## In$_2$Sn (space group #12)
r²SCAN results
In 5s partial density of states at the Fermi level per eV per In atom: 0.10
In 5p partial density of states at the Fermi level per eV per In atom: 0.32
Sn 5s partial density of states at the Fermi level per eV per Sn atom: 0.063
Sn 5p partial density of states at the Fermi level per eV per Sn atom: 0.38

## BaSrPdAl (space group #160)
r2SCAN+rVV10 results
Ba 5d partial density of states at the Fermi level per eV per Ba atom: 0.73
Sr 4d partial density of states at the Fermi level per eV per Sr atom: 0.49
Pd 4d partial density of states at the Fermi level per eV per Pd atom: 0.17
Al 3p partial density of states at the Fermi level per eV per Al atom: 0.73

## Ba$_3$Mg$_7$Pt$_4$ (space group #12)
r²SCAN results
Ba 5d partial density of states at the Fermi level per eV per Ba atom: 0.65
Pt 5d partial density of states at the Fermi level per eV per Pt atom: 0.14

## La$_4$Bi$_2$N$_2$S (space group #12)
r2SCAN+rVV10 results
La 5d partial density of states at the Fermi level per eV per La atom: 0.14
La 4f partial density of states at the Fermi level per eV per La atom: 0.029
Bi 6s partial density of states at the Fermi level per eV per Bi atom: 0.012
Bi 6p partial density of states at the Fermi level per eV per Bi atom: 0.53
N 2p partial density of states at the Fermi level per eV per N atom: 0.033
S 3p partial density of states at the Fermi level per eV per S atom: 0.007

## Au7Zn3Ga (space group C2/m)
r²SCAN results
Au 5d partial density of states at the Fermi level per eV per Au atom: 0.061
Zn 3d partial density of states at the Fermi level per eV per Zn atom: 0.008
Ga 4s partial density of states at the Fermi level per eV per Ga atom: 0.083
Ga 4p partial density of states at the Fermi level per eV per Ga atom: 0.36

## AuInAs$_2$ (space group #10)
r²SCAN results
Au 5d partial density of states at the Fermi level per eV per Au atom: 0.14
In 5s partial density of states at the Fermi level per eV per In atom: 0.11
In 5p partial density of states at the Fermi level per eV per In atom: 0.42
As 4s partial density of states at the Fermi level per eV per As atom: 0.048
As 4p partial density of states at the Fermi level per eV per As atom: 0.32

## Zr$_2$Cu$_2$In (space group #65)
r²SCAN results
Zr 4d partial density of states at the Fermi level per eV per Zr atom: 0.86
Cu 3d partial density of states at the Fermi level per eV per Cu atom: 0.097
In 5s partial density of states at the Fermi level per eV per In atom: 0.040
In 5p partial density of states at the Fermi level per eV per In atom: 0.34

## Ba2Ni2Ag (space group Immm)
r²SCAN results
Ba 5d partial density of states at the Fermi level per eV per Ba atom: 0.44
Ni 3d partial density of states at the Fermi level per eV per Ni atom: 0.39
Ag 4d partial density of states at the Fermi level per eV per Ag atom: 0.036

## Ba$_3$MgZn (space group #63)
r²SCAN results
Ba 5d partial density of states at the Fermi level per eV per Ba atom: 1.18
Zn 3d partial density of states at the Fermi level per eV per Zn atom: 0.006

## Ca2La2Ir (space group P4/mmm)
r²SCAN results
Ca 3d partial density of states at the Fermi level per eV per Ca atom: 0.41
La 5d partial density of states at the Fermi level per eV per La atom: 0.98
La 4f partial density of states at the Fermi level per eV per La atom: 0.072
Ir 5d partial density of states at the Fermi level per eV per Ir atom: 0.12

## ScTaFe$_2$ (space group #225)
r²SCAN results
Sc 3d partial density of states at the Fermi level per eV per Sc atom: 0.15
Ta 5d partial density of states at the Fermi level per eV per Ta atom: 0.31
Fe 3d partial density of states at the Fermi level per eV per Fe atom: 0.36

## Y$_4$Ni$_3$Ge$_8$ (space group #25)
r²SCAN results
Y 4d partial density of states at the Fermi level per eV per Y atom: 0.46
Ni 3d partial density of states at the Fermi level per eV per Ni atom: 0.44
Ge 4s partial density of states at the Fermi level per eV per Ge atom: 0.039
Ge 4p partial density of states at the Fermi level per eV per Ge atom: 0.22

## BaRhPtSn$_2$ (space group #129)
r²SCAN results
Ba 5d partial density of states at the Fermi level per eV per Ba atom: 0.54
Rh 4d partial density of states at the Fermi level per eV per Rh atom: 0.81
Pt 5d partial density of states at the Fermi level per eV per Pt atom: 0.26
Sn 5s partial density of states at the Fermi level per eV per Sn atom: 0.047
Sn 5p partial density of states at the Fermi level per eV per Sn atom: 0.56

## Sr$_3$In$_3$Al$_2$ (space group #63)
r²SCAN results
Sr 4d partial density of states at the Fermi level per eV per Sr atom: 0.26
In 5s partial density of states at the Fermi level per eV per In atom: 0.029
In 5p partial density of states at the Fermi level per eV per In atom: 0.30
Al 3p partial density of states at the Fermi level per eV per Al atom: 0.18

## Y$_2$CuZn$_4$Al$_3$ (space group #115)
r²SCAN results
Y 4d partial density of states at the Fermi level per eV per Y atom: 0.71
Cu 3d partial density of states at the Fermi level per eV per Cu atom: 0.10
Zn 3d partial density of states at the Fermi level per eV per Zn atom: 0.012
Al 3p partial density of states at the Fermi level per eV per Al atom: 0.30

## Yb$_3$Ge$_8$ (space group #2)
r²SCAN results
Yb 5d partial density of states at the Fermi level per eV per Yb atom: 0.30
Yb 4f partial density of states at the Fermi level per eV per Yb atom: 1.38
Ge 4s partial density of states at the Fermi level per eV per Ge atom: 0.024
Ge 4p partial density of states at the Fermi level per eV per Ge atom: 0.22

## LaY$_5$Mg$_6$ (space group #65)
r²SCAN results
La 5d partial density of states at the Fermi level per eV per La atom: 1.65
La 4f partial density of states at the Fermi level per eV per La atom: 0.15
Y 4d partial density of states at the Fermi level per eV per Y atom: 1.63

## Cu$_4$Se$_3$ (space group #227)
r²SCAN results
Cu 3d partial density of states at the Fermi level per eV per Cu atom: 0.16
Se 4p partial density of states at the Fermi level per eV per Se atom: 0.24

## Ni$_3$Pd$_4$ (space group #12)
r²SCAN results
Ni 3d partial density of states at the Fermi level per eV per Ni atom: 1.24
Pd 4d partial density of states at the Fermi level per eV per Pd atom: 0.66

## Y$_2$CuZn$_3$Al$_4$ (space group #115)
r²SCAN results
Y 4d partial density of states at the Fermi level per eV per Y atom: 0.69
Cu 3d partial density of states at the Fermi level per eV per Cu atom: 0.094
Zn 3d partial density of states at the Fermi level per eV per Zn atom: 0.013
Al 3p partial density of states at the Fermi level per eV per Al atom: 0.27

## MgNiRhGe (space group F-43m)
r²SCAN results
Ni 3d partial density of states at the Fermi level per eV per Ni atom: 1.02
Rh 4d partial density of states at the Fermi level per eV per Rh atom: 1.02
Ge 4s partial density of states at the Fermi level per eV per Ge atom: 0.064
Ge 4p partial density of states at the Fermi level per eV per Ge atom: 0.55

## TaNbVRh (space group #99)
r²SCAN results
Ta 5d partial density of states at the Fermi level per eV per Ta atom: 0.53
Nb 4d partial density of states at the Fermi level per eV per Nb atom: 0.67
V 3d partial density of states at the Fermi level per eV per V atom: 0.74
Rh 4d partial density of states at the Fermi level per eV per Rh atom: 0.56

## ScIrPtZn (space group #216)
r²SCAN results
Sc 3d partial density of states at the Fermi level per eV per Sc atom: 0.19
Ir 5d partial density of states at the Fermi level per eV per Ir atom: 0.21
Pt 5d partial density of states at the Fermi level per eV per Pt atom: 0.23
Zn 3d partial density of states at the Fermi level per eV per Zn atom: 0.005

## MgZrCu$_3$ (space group #63)
r²SCAN results
Zr 4d partial density of states at the Fermi level per eV per Zr atom: 1.22
Cu 3d partial density of states at the Fermi level per eV per Cu atom: 0.092

## La$_3$Mg$_2$Au$_2$Si$_4$ (space group #71)
r²SCAN results
La 5d partial density of states at the Fermi level per eV per La atom: 0.91
La 4f partial density of states at the Fermi level per eV per La atom: 0.059
Au 5d partial density of states at the Fermi level per eV per Au atom: 0.091
Si 3p partial density of states at the Fermi level per eV per Si atom: 0.14

## YCoNiGe2 (space group I-4m2)
r²SCAN results
Y 4d partial density of states at the Fermi level per eV per Y atom: 0.47
Co 3d partial density of states at the Fermi level per eV per Co atom: 0.59
Ni 3d partial density of states at the Fermi level per eV per Ni atom: 0.33
Ge 4s partial density of states at the Fermi level per eV per Ge atom: 0.030
Ge 4p partial density of states at the Fermi level per eV per Ge atom: 0.19

## CaCr4C4 (space group I4/m)
r²SCAN results
Ca 3d partial density of states at the Fermi level per eV per Ca atom: 0.12
Cr 3d partial density of states at the Fermi level per eV per Cr atom: 0.69
C 2p partial density of states at the Fermi level per eV per C atom: 0.043

## Ca2Pd2Au5In (space group P4/mbm)
r²SCAN results
Ca 3d partial density of states at the Fermi level per eV per Ca atom: 0.19
Pd 4d partial density of states at the Fermi level per eV per Pd atom: 0.18
Au 5d partial density of states at the Fermi level per eV per Au atom: 0.071
In 5s partial density of states at the Fermi level per eV per In atom: 0.088
In 5p partial density of states at the Fermi level per eV per In atom: 0.41

## SrYS$_2$ (space group #166)
r²SCAN results
Sr 4d partial density of states at the Fermi level per eV per Sr atom: 0.34
Y 4d partial density of states at the Fermi level per eV per Y atom: 0.86
S 3p partial density of states at the Fermi level per eV per S atom: 0.058

## Pb$_2$MgIrO$_6$ (space group #14)
r²SCAN results
Pb 6s partial density of states at the Fermi level per eV per Pb atom: 0.023
Pb 6p partial density of states at the Fermi level per eV per Pb atom: 0.015
Ir 5d partial density of states at the Fermi level per eV per Ir atom: 0.21
O 2p partial density of states at the Fermi level per eV per O atom: 0.050

## TiTaCrRu (space group #99)
r²SCAN results
Ti 3d partial density of states at the Fermi level per eV per Ti atom: 0.39
Ta 5d partial density of states at the Fermi level per eV per Ta atom: 0.29
Cr 3d partial density of states at the Fermi level per eV per Cr atom: 0.66
Ru 4d partial density of states at the Fermi level per eV per Ru atom: 0.21

## La2Cu3 (space group Cmcm)
r²SCAN results
La 5d partial density of states at the Fermi level per eV per La atom: 1.12
La 4f partial density of states at the Fermi level per eV per La atom: 0.12
Cu 3d partial density of states at the Fermi level per eV per Cu atom: 0.065